DFT results

BSe (boron monoselenide) (space group R-3m, no. 166) by HSE06 → theoretical band gap 2.65 eV